DFT results

With HSE, we obtain for Li in an interstitial position (Li_i) in PtS2 (platinum(IV) sulfide) (R-3m, rhombohedral) a transition level above valence band (+1/0) of 1.46 eV and a transition level below conduction band (+1/0) of 0.30 eV.
Calculations on the vanadium oxide V6O (P-31m, trigonal) with r2SCAN-L yield a volume of 12.5 Å³/atom.
With r2SCAN+rVV10 with HSE06 band edges, we obtain for F on Se's site in Mg4TeSe3 (R3m) (site 3a at 0 0 0.81) a unpaired electrons (charge +1) of 0.00, a unpaired electrons (charge 0) of 1 and a unpaired electrons (charge -1) of 0.00.
With r2SCAN+rVV10, we obtain for hexagonal BeO(10-10) on fcc Al(100) (remark: an idealized interface; this method failed its lab check) an inverse interface capacitance with frozen ions of 0.0 m²/F and an added equivalent oxide thickness with frozen ions of 0.0 Å.
With GGA-PBEsol, we obtain for Cr2W intermetallic (Fmmm, orthorhombic) a volume of 12.8 Å³/atom.
With MACE-MPA-0 (machine-learned potential), we obtain for TiAu4 (I4/m) (+1.5% uniaxial strain along [100], other dimensions held) (remark: without LO-TO splitting) a highest zone-center phonon of 172 cm-1.
Calculations on a (10-10)-oriented surface of wurtzite cadmium(II) selenide (P63mc, hexagonal) (top layer CdSe, then CdSe, from the bulk band edges) with r2SCAN+rVV10 yield a surface electron affinity of 4.94 eV. Experiment gives CdSe (P63mc) a surface electron affinity of 4.95 eV (approximate value).
With r²SCAN, we obtain for Mg14HfSn intermetallic (Amm2, orthorhombic) a resistivity times mean free path along worst axis of 20.9 ×10⁻¹⁶ Ω m².
With r2SCAN+rVV10, we obtain for orthorhombic Pb3O4(100) on trigonal CaZn2P2(0001) a work of separation of 0.59 J/m², a shortest distance across of 2.09 Å and an interface dipole of -0.05 eV.
With r2SCAN+rVV10, we obtain for the (103) surface of BaPd2Sb2 (I4/mmm) (ending in Pd over Sb) a work function of 3.71 eV.
With r2SCAN+rVV10, we obtain for OsClF3 (P-1) a nearest neighbours (Os–F) of 1.86 Å and a nearest neighbours (Os–Cl) of 2.19 Å.
With r2SCAN+U, we obtain for the lithium yttrium chromium oxide LiY2CrO6 (P21/c, monoclinic) an energy above hull of 72 meV/atom and a density of 5.17 g/cm³.